Calculated properties

r²SCAN run on tetragonal Cu2 La1 Zn2 (space group I4/mmm, #139) finished: ΔE_hull = 47 meV/atom, E_coh = 3.17 eV/atom, density of states at the Fermi energy = 0.64 per eV per atom, unenhanced Sommerfeld coefficient γ = 7.60 mJ/(mol K²), theoretical density = 7.28 g cm⁻³
r²SCAN run on La2SbS5 (space group Pbam) finished: ΔE_hull = 10 meV/atom, E_coh = 4.83 eV/atom, density of states at the Fermi energy = 0.19 per eV per atom, unenhanced Sommerfeld coefficient γ = 3.60 mJ/(mol K²), theoretical density = 5.05 g cm⁻³, formation energy per atom including spin-orbit coupling = -1.675 eV/atom
r²SCAN run on Sc2MoB6 (space group P6/mmm) finished: ΔE_hull = 46 meV/atom, E_coh = 6.49 eV/atom, density of states at the Fermi energy = 0.13 per eV per atom, unenhanced Sommerfeld coefficient γ = 2.70 mJ/(mol K²), theoretical density = 4.96 g cm⁻³
r²SCAN run on orthorhombic Hf3 Sc1 (space group Imm2, #44) finished: ΔE_hull = 10 meV/atom, E_coh = 5.77 eV/atom, density of states at the Fermi energy = 0.63 per eV per atom, unenhanced Sommerfeld coefficient γ = 5.92 mJ/(mol K²), theoretical density = 10.63 g cm⁻³, formation energy per atom including spin-orbit coupling = 0.002 eV/atom
r2SCAN+rVV10 run on tetragonal As2 La2 Mg1 (space group P4/mbm, #127) finished: ΔE_hull = 126 meV/atom, E_coh = 4.62 eV/atom, density of states at the Fermi energy = 0.12 per eV per atom, unenhanced Sommerfeld coefficient γ = 1.45 mJ/(mol K²), theoretical density = 5.81 g cm⁻³
r2SCAN+U+rVV10 run on trigonal Br1 Cl7 Mn3 (space group P3m1, #156) finished: ΔE_hull = 80 meV/atom, density of states at the Fermi energy = 0.66 per eV per atom, unenhanced Sommerfeld coefficient γ = 17.2 mJ/(mol K²), theoretical density = 3.07 g cm⁻³
r²SCAN run on tetragonal Co2 Ni1 Rh5 (space group I4/mmm, #139) finished: ΔE_hull = 41 meV/atom, E_coh = 5.14 eV/atom, density of states at the Fermi energy = 0.86 per eV per atom, unenhanced Sommerfeld coefficient γ = 16.24 mJ/(mol K²), theoretical density = 11.07 g cm⁻³
r²SCAN run on hexagonal B2 Ca1 La1 Ni6 Pt2 (space group P6/mmm, #191) finished: ΔE_hull = 74 meV/atom, E_coh = 5.29 eV/atom, density of states at the Fermi energy = 0.36 per eV per atom, unenhanced Sommerfeld coefficient γ = 10.2 mJ/(mol K²), theoretical density = 9.69 g cm⁻³, formation energy per atom including spin-orbit coupling = -0.481 eV/atom
r²SCAN run on cubic O7 P2 Y1 (space group Pa-3, #205) finished: ΔE_hull = 157 meV/atom, E_coh = 5.69 eV/atom, density of states at the Fermi energy = 0.56 per eV per atom, unenhanced Sommerfeld coefficient γ = 13.3 mJ/(mol K²), theoretical density = 2.53 g cm⁻³
r²SCAN run on tetragonal Ru4 Ta1 Ti3 (space group I4/mmm, #139) finished: ΔE_hull = 1 meV/atom, E_coh = 6.64 eV/atom, density of states at the Fermi energy = 0.30 per eV per atom, unenhanced Sommerfeld coefficient γ = 5.60 mJ/(mol K²), theoretical density = 10.27 g cm⁻³, formation energy per atom including spin-orbit coupling = -0.743 eV/atom
r²SCAN run on orthorhombic Mg2 Pd3 Sn1 (space group Cmmm, #65) finished: ΔE_hull = 34 meV/atom, E_coh = 3.82 eV/atom, density of states at the Fermi energy = 0.34 per eV per atom, unenhanced Sommerfeld coefficient γ = 4.74 mJ/(mol K²), theoretical density = 8.17 g cm⁻³, formation energy per atom including spin-orbit coupling = -0.655 eV/atom
r²SCAN run on orthorhombic Ba1 Cr1 Ni1 S3 (space group Cmcm, #63) finished: ΔE_hull = 73 meV/atom, E_coh = 4.46 eV/atom, density of states at the Fermi energy = 0.38 per eV per atom, unenhanced Sommerfeld coefficient γ = 5.34 mJ/(mol K²), theoretical density = 4.78 g cm⁻³
r²SCAN run on tetragonal Au1 Mg2 Pt1 Sc2 Zn2 (space group P-4m2, #115) finished: ΔE_hull = 28 meV/atom, E_coh = 3.60 eV/atom, density of states at the Fermi energy = 0.50 per eV per atom, unenhanced Sommerfeld coefficient γ = 9.44 mJ/(mol K²), theoretical density = 7.89 g cm⁻³, formation energy per atom including spin-orbit coupling = -0.666 eV/atom
r²SCAN run on orthorhombic Ba1 Ge2 Pd1 (space group Pmmn, #59) finished: ΔE_hull = 17 meV/atom, E_coh = 4.14 eV/atom, density of states at the Fermi energy = 0.30 per eV per atom, unenhanced Sommerfeld coefficient γ = 2.84 mJ/(mol K²), theoretical density = 6.66 g cm⁻³
r²SCAN run on hexagonal Ir3 Ti2 Zr3 (space group P63/mcm, #193) finished: ΔE_hull = 1 meV/atom, E_coh = 6.85 eV/atom, density of states at the Fermi energy = 0.82 per eV per atom, unenhanced Sommerfeld coefficient γ = 15.52 mJ/(mol K²), theoretical density = 11.01 g cm⁻³, formation energy per atom including spin-orbit coupling = -0.875 eV/atom
r²SCAN run on Mn3Al4 (space group C2/m) finished: ΔE_hull = 121 meV/atom, E_coh = 3.62 eV/atom, density of states at the Fermi energy = 0.53 per eV per atom, unenhanced Sommerfeld coefficient γ = 8.68 mJ/(mol K²), theoretical density = 4.49 g cm⁻³